Calculated properties

Q: What does r2SCAN meta-GGA give for NaGeP (P63mc)?
A: The cell volume (Z = 2) is 129.0 Å³.

Q: What does r2SCANh give for LaAgO2 (P63/mmc)?
A: The cell volume (Z = 2) is 155.1 Å³ and the volume per atom is 19.39 Å³.

Task: estimate the HSE06 hybrid DFT result for Lu3C (Immm).
Answer: cell volume (Z = 2) 187.6 Å³ and volume per atom 23.44 Å³

Q: What does DFT (PBE) give for TaNbO5 (Imma)?
A: The cell volume is 394.8 Å³ and the number of atoms in the cell is 28.

Task: estimate the r2SCAN meta-GGA result for AuSi2P3 (Cc).
Answer: cell volume 457.9 Å³ and number of formula units Z 4

Q: What does DFT (PBEsol) give for Co5Si (Amm2) (remark: doubtful: it relaxed to a cell whose proportions differ from the given one's by over 8%)?
A: The cell volume (12 atoms) is 123.9 Å³ and the volume per atom is 10.33 Å³.

Task: estimate the optB88-vdW result for KSb (P21/c).
Answer: cell volume (Z = 8) 605.0 Å³

Task: estimate the r2SCAN+U result for Sr2Co2O5 (Pbam).
Answer: cell volume (18 atoms) 227.3 Å³